First-principles data

Compound	Symmetry	Theory	Result
Cu2BH3S4	Cm	HSEsol	magnetic moment 0.00 μB/formula unit
cubic Mg16Pt9	#216	r2SCAN	total spin moment 0.00 μB per formula unit